Computed values

AcSiS3 (P21/c) by r2SCAN+rVV10 -> E_f -1.72 eV/atom
KV₃O₆(SeO₃)₂ (P6₃) by r2SCAN + spin-orbit coupling -> valence-band spin splitting 0.00 meV, conduction-band spin splitting Δc 0.00 meV
Sr4Ca3MnO8 (R-3m) by r2SCAN+U -> rms atomic displacement of strontium per Cartesian direction at 298 K 0.076 Å, rms atomic displacement of calcium per Cartesian direction at 298 K 0.078 Å, rms atomic displacement of manganese per Cartesian direction at 298 K 0.161 Å, rms atomic displacement of oxygen per Cartesian direction at 298 K 0.094 Å
Zn2Si2SbAs3 (C2), at 300 K by DFT-r2SCAN -> frequency below which phonons contribute 50% of κL in 100 nm grains 64 1/cm, frequency below which phonons contribute 90% of κL in 100 nm grains 147 1/cm
Sc₄Pt₂In₅ (P2/m) by DFT-r2SCAN -> DOS at the Fermi level (SOC included) 0.50 per eV per atom
Ba₂Cu₃O₆ (Fmmm) by DFT-r2SCAN -> Ba 5p orbital occupancy per atom 5.9, mean energy of the filled barium 5p states measured from the Fermi level -12.07 eV, Cu 3d orbital occupancy per atom 9.1, mean energy of the filled copper 3d states measured from the Fermi level -4.04 eV, O 2p orbital occupancy per atom 5.1, mean energy of the filled oxygen 2p states measured from the Fermi level -3.52 eV
β-B₂O₃ (Cmc2₁), interstitial O (Oᵢ) by r2SCAN with HSE06 band edges -> zero-phonon line energy E_ZPL for capture of an electron by the defect with charge 0 6.08 eV, reorganisation energy λ for electron capture by a centre of charge 0 5.75 eV, mean phonon energy of the q → q − 1 electron-capture transition with q = 0 102 meV, Huang–Rhys factor (lower bound) for electron capture in the 0 charge state 56.5, classical ΔEb for nonradiative electron capture at charge 0 0.00 eV
P63/mmc Mg(0001) on P4/mmm NbRu(110) by r2SCAN+rVV10 -> work of separation 2.76 J/m², smallest cross-interface atomic separation 2.64 Å, ΔΦ (Mg relative to NbRu) -0.687 eV
PtCuAg₂ (P4mm) by DFT-r2SCAN -> E_f -0.04 eV/atom
Ba2NiMnClF7 (P21/m) by r2SCAN+U -> magnetic moment 0.25 μ_B/atom
Mg₃Ga₇ (C2/m) by DFT-r2SCAN -> resistivity × MFP, worst axis 10.3 ×10⁻¹⁶ Ω m²
Sr₄PdO₆ (R-3c), at 300 K by DFT-r2SCAN -> median mean free path Λ of thermal energy carriers 20 nm, median group velocity of heat-carrying phonons 2.8 km/s, median relaxation time of heat-carrying phonons 6.4 ps
ordered TiGe₀.₅Si₀.₅ (P2₁/m) by DFT-r2SCAN -> energy below which phonons contribute half of the electrical resistivity at 77 K 20 meV
gibbsite Al(OH)₃ (P2₁/c) by r2SCAN+rVV10 -> hole DOS effective mass 13 m0, valence-band effective DOS at 300 K 1.2e+21 cm⁻³, ΔE(VB1–VB2) 0.00 eV
NbRuCuAl (F-43m) by DFT-r2SCAN -> near-Fermi-level density of states (DOS, window half-width ≈ 0.2 eV) 0.889 states/eV per atom, average Fermi velocity 2.671 10⁵ m/s
Ba₂MnS₃ (101) (Pnma), outermost layer Ba, subsurface 2 S and BaS, from the bulk band edges by r2SCAN+rVV10 -> surface EA 1.19 eV